Simulation summary

With HSE06 hybrid DFT, we obtain for diffusion of the C_N-V_N complex in Si2N2O (orthorhombic, q = 0) (remark: this method missed its lab check) an energy barrier to migration along [0 0 1] of 5.72 eV.

Calculations on interstitial ruthenium diffusion in cubic SiC (F-43m) (3C, q = +2) with HSE06 hybrid DFT yield a three-dimensional migration energy of 3.53 eV.